DFT results

KSbO2 in C2/c by r2SCAN → conventional cell volume 301.4 Å³, number of formula units Z 4
V4Co4SiGe3 in P-43m by SevenNet-0 (machine-learned potential) → conventional cell volume 167.2 Å³, number of formula units Z 1